Computed values

With r2SCAN meta-GGA, we obtain for copper nickel tin selenide in P1 a shortest Ni–Se bond length of 2.37 angstrom, a shortest Cu–Se bond length of 2.39 angstrom and a shortest Sn–Se bond length of 2.59 angstrom.

With r2SCAN meta-GGA, we obtain for InPt4Gd in F-43m a DOS(EF) (with SOC) of 0.47 per eV per atom.

Calculations on TiNbCo in Cmcm with r2SCAN meta-GGA (remark: metallic, and in good metals electrons carry most of the heat) yield a B/G ratio of 2.21, a longitudinal wave velocity of 6.02 km s⁻¹, a sound velocity vT (shear mode) of 3.20 km s⁻¹, a mean sound velocity vm of 3.57 km s⁻¹, a T_Debye of 429 K and a κL,min of 1.1 W m-1 K-1.

Calculations on Cu5Pd6Ge in Cmmm with DFT (PBEsol) yield an enthalpy of formation of -0.25 eV atom⁻¹.

Calculations on AuGdSe2 in P-421m with r2SCAN meta-GGA yield a normalized first moment of the occupied Se 4p projected density of states about the VBM of -2.81 eV.

With r2SCAN meta-GGA, we obtain for Ca3Pt4Zn7 in C2/m a mean Ca Bader volume of 13.1 Å3, a mean Pt Bader volume of 26.5 Å3 and a mean Zn Bader volume of 15.5 Å3.

With r2SCAN meta-GGA, we obtain for RhPdGe2 in P21/m an ε″ (interband, 3 eV) of 16 and an ε″ (interband, 5 eV) of 11.

With r2SCAN meta-GGA, we obtain for Sr2HfPt4Ga3 in P-4m2 a lightness in the CIE L*a*b* color space of 75, a CIELAB a* (+ red, − green) of 6, a CIELAB b* of 2 and a C* (CIELAB color) of 6.

With r2SCAN+U, we obtain for W3Ta2OsGa2Mg2Sr4Ba6O30 in Immm a bulk modulus B0 of 159 GPa.

With r2SCAN+U, we obtain for V2CoMg2O8 in Cmce an elastic constant C44 of 61.5 GPa, an elastic constant C55 of 74.7 GPa and an elastic constant C66 of 62.3 GPa.

Calculations on TlAcI in R-3m with r2SCAN+rVV10 yield a thallium phonon band centre of 84 cm⁻¹, an actinium phonon band centre of 76 cm⁻¹ and an iodine phonon band centre of 68 cm⁻¹.

With r2SCAN meta-GGA, we obtain for AgCuMg2As2 in Pm a mean Mg Bader volume of 6.3 Å3, a mean Cu Bader volume of 17.2 Å3, a mean Ag Bader volume of 23.5 Å3 and a mean As Bader volume of 28.9 Å3.

With r2SCAN+rVV10, we obtain for C5H9NO4 in Ibam a hull distance of 127 meV/atom, an E_coh of 4.58 eV atom⁻¹ and a density of 1.47 g cm⁻³.

With r2SCAN meta-GGA, we obtain for Rh7La3Ge2 in R-3m an ε″ (interband, 0.5 eV) of 71, an ε″ (interband, 0.75 eV) of 63, an ε″ (interband, 1 eV) of 47, an ε″ (interband, 1.25 eV) of 43, an ε″ (interband, 1.5 eV) of 37 and an ε″ (interband, 2 eV) of 24.

Calculations on Al2MgTe4 in R-3m with HSE06 hybrid DFT yield a calculated Eg (1L) of 1.58 eV.

Calculations on RuMgYb2O6 in R-3 with HSE06 hybrid DFT yield a calculated band gap of 1.85 eV.

With HSE06 hybrid DFT, we obtain for ZrTe4 in P4/mcc a calculated band gap of 0.00 eV.

With r2SCAN meta-GGA, we obtain for PtYAs(0001) in P63/mmc (half a layer of Y termination above Pt) a specific surface energy of 1.47 J m⁻².

With r2SCAN+U, we obtain for SnMn3O8 in P63mc a bulk modulus B0 of 144 GPa.

With r2SCAN meta-GGA, we obtain for Sc6ZnSe5 in C2/m a worst-axis ρ0λ of 24.8 ×10⁻¹⁶ Ω m².

Calculations on Na3TeF in Pm-3m (+1.5% biaxial strain in the (001) plane) with HSE06 hybrid DFT yield a cell volume per atom of 21.1 Å³/atom.

Calculations on diboron trioxide in Cmc21 with r2SCAN meta-GGA yield a bulk modulus B0 of 160 GPa. In experiments on B2O3 (amorphous), the bulk modulus is 13 GPa (adiabatic).

Calculations on Cu2NiF8 in P21/c with r2SCAN+U yield a magnetization M of 0.18 μB/atom.

Calculations on FeMnMg30O32 in Pmmm with r2SCAN+U yield a Mg a-axis RMS displacement at 298 K of 0.063 angstrom, a r.m.s. amplitude of vibration of magnesium parallel to the b axis at 298 K of 0.063 angstrom, an rms displacement of Mg along c at 298 K of 0.063 angstrom, a Mn a-axis RMS displacement at 298 K of 0.061 angstrom, a r.m.s. amplitude of vibration of manganese parallel to the b axis at 298 K of 0.063 angstrom and an rms displacement of Mn along c at 298 K of 0.062 angstrom.